Simulation summary

Calculations on a neutral Ge vacancy (V_{Ge}) (4-fold site) in Ru3Ge7 (space group Im-3m, No. 229) (40 atoms/cell) with r²SCAN yield an average displacement of first-nearest-neighbor atoms away from the defect site of 0.056 angstrom and a maximum host-atom displacement of 0.119 angstrom.